DFT results

Formula & Symmetry & Theory & Result \\
\hline
Ca$_2$Ge$_3$Pt$_4$Sb & P$\bar{4}$m2 & r²SCAN & ρ 10.1 g/cm^3 \\
amorphous Si$_{32.1}$Y$_{2.8}$O$_{58.6}$N$_{6.5}$ & - & a learned potential & mass density 2.535 g/cm^3; atomic number density 70.070 atoms/nm³; average cation coordination number 4.147 \\